Simulation summary

When orthorhombic ScGaN2 (Pmc21) is calculated with derived from a search for surface states (r²SCAN) (remark: may differ on a face or cut of like energy), the semilocal Eg(surface)/Eg(bulk) is 81 %.
We ran derived from a search for surface states (r²SCAN) on zircon-type scandium orthovanadate (I41/amd) and found that its semilocal Eg(surface)/Eg(bulk) is 87 %.